Computed values

r2SCAN shifted to the HSE06 gap+SOC predicts that SrBiCuOSe2 (space group P21/m, No. 11) has a calculated absorption onset relative to the band gap of 0.12 eV, a threshold energy for direct absorption of 10 per micrometer of 1.92 eV, an α_direct at λ = 589 nm of 16 per μm and a maximum theoretical PV efficiency for a 0.5-micrometer-thick absorber (direct absorption only) of 28.0 %.

r2SCAN shifted to the HSE06 gap predicts that Ba2NpO4 (space group I4/mmm, No. 139) has a calculated absorption onset relative to the band gap of 0.44 eV, a threshold energy for direct absorption of 10 per micrometer of 3.64 eV, an α_direct at λ = 589 nm of 0.00 per μm and a maximum theoretical PV efficiency for a 0.5-micrometer-thick absorber (direct absorption only) of 3.6 %.